DFT results

Ba1 C2 Ni1 O6 (R-3) by DFT (r2SCAN) → magnetic moment 0.00 μB/formula unit
LiInGe2 (lithium indium germanide) (P63/mmc) by DFT (r2SCAN) → total magnetic moment per formula unit 0.00 μB
MnScTiO5 (Cmc21) by r2SCAN+U → total magnetic moment per formula unit 0.00 μB
KEuGeS4 (P21) by DFT (r2SCAN) → magnetic moment 6.00 μB/formula unit